Calculated properties

Within r2SCAN, Ti₂Ag [I4/mmm] is found to have a F_vib(50 K) of 33 meV per atom, a F_vib(100 K) of 30 meV per atom, a F_vib(200 K) of 12 meV per atom, a F_vib(298 K) of -16 meV per atom, a F_vib(600 K) of -146 meV per atom and a F_vib(1000 K) of -376 meV per atom. C₆H₈CdCl₂N₂ [P2₁/m] was studied in r2SCAN+rVV10, where its F_vib(50 K) equals 201 meV per atom, its F_vib(100 K) equals 199 meV per atom, its F_vib(200 K) equals 191 meV per atom, its F_vib(298 K) equals 180 meV per atom, its F_vib(600 K) equals 124 meV per atom and its F_vib(1000 K) equals 10 meV per atom. Mo₂C [P-3m1] was studied in r2SCAN, where its F_vib(50 K) equals 61 meV per atom, its F_vib(100 K) equals 59 meV per atom, its F_vib(200 K) equals 49 meV per atom, its F_vib(298 K) equals 31 meV per atom, its F_vib(600 K) equals -61 meV per atom and its F_vib(1000 K) equals -240 meV per atom. Sr₃MgIrO₆ [R-3c] was studied in r2SCAN, where its F_vib(50 K) equals 55 meV per atom, its F_vib(100 K) equals 53 meV per atom, its F_vib(200 K) equals 42 meV per atom, its F_vib(298 K) equals 23 meV per atom, its F_vib(600 K) equals -75 meV per atom and its F_vib(1000 K) equals -262 meV per atom. Within r2SCAN+rVV10, Ca₃BiP [Pnma] is found to have a F_vib(50 K) of 28 meV per atom, a F_vib(100 K) of 22 meV per atom, a F_vib(200 K) of -1 meV per atom, a F_vib(298 K) of -35 meV per atom, a F_vib(600 K) of -182 meV per atom and a F_vib(1000 K) of -436 meV per atom. Within r2SCAN, Ca2La3Sb3O14 [R-3m] is found to have a F_vib(50 K) of 63 meV per atom, a F_vib(100 K) of 61 meV per atom, a F_vib(200 K) of 52 meV per atom, a F_vib(298 K) of 34 meV per atom, a F_vib(600 K) of -55 meV per atom and a F_vib(1000 K) of -230 meV per atom. Within r2SCAN, BaCaFeN2 [C2/m] is found to have a F_vib(50 K) of 50 meV per atom, a F_vib(100 K) of 47 meV per atom, a F_vib(200 K) of 33 meV per atom, a F_vib(298 K) of 11 meV per atom, a F_vib(600 K) of -98 meV per atom and a F_vib(1000 K) of -300 meV per atom. Within r2SCAN, NdZn5 [P6/mmm] is found to have a F_vib(50 K) of 24 meV per atom, a F_vib(100 K) of 19 meV per atom, a F_vib(200 K) of -5 meV per atom, a F_vib(298 K) of -40 meV per atom, a F_vib(600 K) of -190 meV per atom and a F_vib(1000 K) of -450 meV per atom. Within r2SCAN, SrGaS₃ [P-1] is found to have a F_vib(50 K) of 36 meV per atom, a F_vib(100 K) of 32 meV per atom, a F_vib(200 K) of 13 meV per atom, a F_vib(298 K) of -16 meV per atom, a F_vib(600 K) of -146 meV per atom and a F_vib(1000 K) of -378 meV per atom. Co₂ZrAl [Fm-3m] was studied in r2SCAN, where its F_vib(50 K) equals 40 meV per atom, its F_vib(100 K) equals 39 meV per atom, its F_vib(200 K) equals 26 meV per atom, its F_vib(298 K) equals 4 meV per atom, its F_vib(600 K) equals -107 meV per atom and its F_vib(1000 K) equals -312 meV per atom. La₄FeOS₆ [Cm] was studied in r2SCAN, where its F_vib(50 K) equals 34 meV per atom, its F_vib(100 K) equals 30 meV per atom, its F_vib(200 K) equals 11 meV per atom, its F_vib(298 K) equals -18 meV per atom, its F_vib(600 K) equals -150 meV per atom and its F_vib(1000 K) equals -384 meV per atom. Within r2SCAN+U, perovskite YFeO₃ is found to have a F_vib(50 K) of 62 meV per atom, a F_vib(100 K) of 61 meV per atom, a F_vib(200 K) of 53 meV per atom, a F_vib(298 K) of 37 meV per atom, a F_vib(600 K) of -49 meV per atom and a F_vib(1000 K) of -219 meV per atom.